Calculated properties

SCAN gives RbFeF<sub>6</sub> [No. 166] (remark: another spin order may be lower) a total magnetic moment of 3.00 μB per formula unit.
r²SCAN predicts that MnCo<sub>2</sub>PdN [No. 123] has a magnetic moment of 7.47 μB per formula unit.